crystal & space group & theory & result \\
\hline
Cl₆HgPuRb & P-31c & r²SCAN+U & Pu-site μ_spin magnitude (incl. SOC) 4.56 μ_B; total spin mag. moment incl. SO coupling 4.86 μB per formula unit \\
CdCu₂Se₄Si & I-42m & rSCAN & cell volume per atom 22.4 Å³/atom \\